DFT results

La(CN2)F (Cmcm) was studied in DFT-r2SCAN, where its nearest neighbours (C–N) equals 1.22 Å and its nearest neighbours (La–F) equals 2.58 Å.
YFeSi3 (I4mm) was studied in DFT-r2SCAN, where its nearest neighbours (Fe–Si) equals 2.19 Å and its nearest neighbours (Y–Si) equals 2.93 Å.
PrNiGa2 (Cmmm) was studied in DFT-r2SCAN, where its nearest neighbours (Ni–Ga) equals 2.39 Å and its nearest neighbours (Pr–Ga) equals 3.19 Å.
ScMgIr2 (P4/mmm) was studied in DFT-r2SCAN, where its nearest neighbours (Mg–Ir) equals 2.73 Å and its nearest neighbours (Sc–Ir) equals 2.73 Å.
Cd2(SO4)(OH)2 (P21/c) was studied in DFT-r2SCAN, where its nearest neighbours (H–O) equals 0.97 Å, its nearest neighbours (S–O) equals 1.47 Å and its nearest neighbours (Cd–O) equals 2.21 Å.
Within DFT-r2SCAN, Ni6Ge2Si (P-62m) is found to have a nearest neighbours (Ni–Si) of 2.24 Å and a nearest neighbours (Ni–Ge) of 2.32 Å.
Within DFT-r2SCAN, Ti4VRu5 (P4/mmm) is found to have a nearest neighbours (V–Ru) of 2.62 Å and a nearest neighbours (Ti–Ru) of 2.64 Å.
Within r²SCAN+rVV10, CsHg5Br11 (C2/m) is found to have a nearest neighbours (Hg–Br) of 2.46 Å and a nearest neighbours (Cs–Br) of 3.46 Å.